DFT results

BiYCl₆ (space group Fdd2) by r2SCAN+rVV10 => unit cell volume (64 atoms) 2001 Å³, volume per atom 31.26 Å³
GaFe₂N₃ (space group Imm2) by SevenNet-0 (machine-learned potential) => volume of the conventional unit cell 124.6 Å³, number of atoms in the cell 12
Ac4N2O3 (space group C2/m) by DFT (PBEsol) => cell volume V (18 atoms) 380.1 Å³
In₃AgAu₃Sb₂ (space group I4̄m2) by hybrid DFT (HSE06) => volume of the conventional unit cell (Z = 2) 434.7 Å³
Mo₅HfCN₅ (space group P3m1) by DFT (PBEsol) => unit-cell volume 121.8 Å³, number of formula units Z 1
Sn₂SrSe₃ (space group Pmc2₁) by DFT (r2SCAN) => volume of the unit cell (12 atoms) 345.8 Å³
Zn₂SO (space group P4̄m2) by DFT (PBEsol) => cell volume V 60.49 Å³, number of formula units Z 1
KNa₂At₃ (space group P3̄m1) by DFT (r2SCAN) => volume of the unit cell (Z = 1) 242.5 Å³
GaZnBa (space group P6/mmm) by DFT (r2SCAN) => volume of the conventional unit cell (Z = 2) 172.3 Å³, volume per atom 28.71 Å³
GaYO₃ (space group R32) by DFT (r2SCAN) => cell volume V (hexagonal axes, Z = 6) 361.0 Å³
Cu₃GeS₄ (space group Pmn2₁) by DFT (r2SCAN) => unit cell volume (16 atoms) 287.4 Å³, volume per atom 17.96 Å³
Rh₃Hf₂Sc (space group P4/mmm) by hybrid DFT (HSE06) => unit cell volume (Z = 1) 102.2 Å³, volume per atom 17.04 Å³